{"formula": "Ga₃N₁₃P₆", "sg": "R3m", "xc": "r²SCAN", "unit cell volume (hexagonal axes) [Å³]": 757.0, "number of atoms in the cell": 66, "volume per atom [Å³]": 11.47}
{"formula": "Cs₃KRb₂S₆", "sg": "Imm2", "xc": "MACE-MPA-0 (machine-learned potential)", "unit cell volume [Å³]": 973.6, "number of formula units Z": 2, "volume per atom [Å³]": 40.57}
{"formula": "Co₂NiSi₆", "sg": "I4/mmm", "xc": "r²SCAN", "unit cell volume [Å³]": 226.7, "number of formula units Z": 2}
{"formula": "IrRh₄V", "sg": "Cmmm", "xc": "optPBE-vdW", "unit cell volume [Å³]": 168.8, "number of formula units Z": 2, "volume per atom [Å³]": 14.07}